First-principles data

crystal & method & remark & result \\
\hline
I41/amd GdVO4(110) on Fm-3m BaSe(100) & r2SCAN+rVV10 with HSE06 band edges & 4f levels left out & valence offset (film less substrate) -2.74 eV; conduction offset (film less substrate) -0.95 eV \\
ScTaO4 (110) on a K2SO4 (010) substrate & r2SCAN+rVV10 with HSE06 band edges & - & valence offset (film less substrate) 0.214 eV; conduction offset (film less substrate) -1.58 eV \\
KHoS2 (10-14) on an InN (10-10) substrate & r2SCAN+rVV10 with HSE06 band edges & 4f levels left out & valence offset (film less substrate) -0.13 eV; conduction offset (film less substrate) 2.37 eV \\
CrN (100) on a HfSiO4 (110) substrate & r2SCAN+rVV10 with HSE06 band edges & - & valence offset (film less substrate) 3.20 eV; conduction offset (film less substrate) -2.47 eV \\
SrTiO3 (110) on a Dy2O3 (110) substrate & r2SCAN+rVV10 with HSE06 band edges & 4f levels left out & valence offset (film less substrate) 0.04 eV; conduction offset (film less substrate) -2.11 eV \\
CdZnTe2 (001) [zincblende (100)] on a Sr3Ti2O7 (001) substrate & r2SCAN+rVV10 with HSE06 band edges & - & valence offset (film less substrate) 2.12 eV; conduction offset (film less substrate) 0.20 eV \\
Hf2N2S (01-11) on a SiO2 (001) (I-42d) substrate & r2SCAN+rVV10 with HSE06 band edges & - & valence offset (film less substrate) 3.57 eV; conduction offset (film less substrate) -2.51 eV \\
Imma SiB3(110) on Pnma Sb2Se3(100) & r2SCAN+rVV10 with HSE06 band edges & - & valence offset (film less substrate) -0.385 eV; conduction offset (film less substrate) 0.463 eV \\
hexagonal BN (0001) on a ZnTe (110) substrate & r2SCAN+rVV10 with HSE06 band edges & - & valence offset (film less substrate) -1.21 eV; conduction offset (film less substrate) 2.27 eV \\
Zn3P2 (100) on a HgCdTe2 (100) [zincblende (110)] substrate & r2SCAN+rVV10 with HSE06 band edges & - & valence offset (film less substrate) 0.351 eV; conduction offset (film less substrate) 1.09 eV \\
tetragonal GeO2 (100) on an Al4CO4 (010) substrate & r2SCAN+rVV10 with HSE06 band edges & - & valence offset (film less substrate) -0.84 eV; conduction offset (film less substrate) -2.29 eV \\
InSe (0001) (P6_3/mmc) on a Ge4As2Te7 (0001) substrate & r2SCAN+rVV10 with HSE06 band edges & - & valence offset (film less substrate) -1.11 eV \\